1. GaCdZn2Rh8Sc4 (I4/mmm): BEEF-vdW average volume per atom 15.8 Å³ per atom
2. La3SiTe2 (Immm): r2SCAN+rVV10 N(E_F) 0.37 per eV per atom
3. cryolite-type GaNa3F6, CB electrons: r2SCAN with spin–orbit coupling S (300 K, doping 1e+18 cm⁻³) -422 uV/K, S (300 K, doping 1e+19 cm⁻³) -230 uV/K, S (300 K, doping 1e+20 cm⁻³) -77 uV/K
4. W2Sr3O9 (C2/c), Nb_W defect: r2SCAN with HSE06 band edges (remark: further charges may be stable) emission FWHM at 300 K for electron capture in charge state 0 0.74 eV
5. CeS3 (P2_1/m): r2SCAN+rVV10 energy above the convex hull 0.0 meV atom⁻¹, cohesive energy 4.96 eV per atom, ρ_calc 4.03 g/cc
6. ZrSnSi2O8 (I-4), 1 + 1 superlattice: HSE06+BSE electron–hole binding energy of the lowest direct excitonic state 0.626 eV, excitation energy of the lowest-lying bright excitonic state 4.191 eV, onset energy of strong light absorption (abs. coeff. 10/μm) 4.098 eV, reflectivity R(λ = 589 nm) 11.99 %, n(589 nm) 2.059
7. Li4Rh2La (I4/mmm): DFT (r2SCAN) near-Fermi-level density of states (DOS, window half-width ≈ 0.2 eV) 0.796 states/eV per atom
8. TlI-type SnS, hole carriers: r2SCAN with spin–orbit coupling (remark: The undoped crystal's own electrons and holes change the coefficient by 10 μV/K or more up to 10¹⁸ per cm³ at 600 K and up to 10¹⁹ at 900 K, and the second set's often at heavier doping and lower temperature too. Those values hang on the gap, and on giving electrons and holes the same relaxation time. r2SCAN usually makes a gap too narrow. HSE06 gives these bands a gap of 0.55 eV) S (600 K, doping 1e+18 cm⁻³) 276 uV/K, S (600 K, doping 1e+19 cm⁻³) 258 uV/K, S (600 K, doping 1e+20 cm⁻³) 122 uV/K
9. Ca2SmMgN3 (P4/mmm): DFT (r2SCAN) E_f -1.04 eV per atom
10. (100)-oriented InSc2S4 surface (C2/m): DFT (r2SCAN) E_surf 0.43 J/m2
11. BeZn3Te4 (P-43m): DFT (r2SCAN) average volume per atom 27.0 Å³ per atom
12. Ir2CoMo (Cmcm): DFT (r2SCAN) shear modulus 151 GPa, modulus of elasticity in tension 389 GPa, Poisson ratio (ν) 0.29, ρ_calc 16.4 g/cc, modulus of hydrostatic compression 302 GPa, elastic anisotropy index Aᵁ 0.20
13. ZrAs2 (Pnma): r2SCAN with spin–orbit coupling (remark: The undoped crystal's own electrons and holes change the coefficient by 10 μV/K or more up to 10²⁰ per cm³ at 300 K, up to 10²¹ at 600 K and up to 10²¹ at 900 K, and the second set's often at heavier doping and lower temperature too. Those values, of which some even have their sign reversed, hang on the overlap, and on giving electrons and holes the same relaxation time. r2SCAN can close a real gap. HSE06 gives these bands no gap) σ_a/τ (undoped, 300 K) 86 ×10¹⁸ per Ω m s, σ_a/τ (undoped, 600 K) 87 ×10¹⁸ per Ω m s, σ_a/τ (undoped, 900 K) 91 ×10¹⁸ per Ω m s, σ_bb/τ at zero doping and T = 300 K 78 ×10¹⁸ per Ω m s, σ_bb/τ at zero doping and T = 600 K 87 ×10¹⁸ per Ω m s, σ_bb/τ at zero doping and T = 900 K 97 ×10¹⁸ per Ω m s
14. NbLaGe (P4/nmm): DFT (r2SCAN) interband contribution to ε_2 at 3 eV 14, interband contribution to ε_2 at 5 eV 8.1
15. Al4Pu (Imma): DFT (r2SCAN) plasma frequency 1.72 eV, Fermi velocity v_F (rms) 1.82 ×10⁵ m/s, ρ_0λ product 35.3 ×10⁻¹⁶ Ω m², smallest intraband plasma frequency 1.57 eV, ω_p,max 1.96 eV, ρλ along the most favorable axis 30.1 ×10⁻¹⁶ Ω m²
16. (111)-oriented GaY3S6 surface (Cmc2_1), terminated by GaS over S, from the bulk band edges: hybrid DFT (HSE06) surface electron affinity 3.17 eV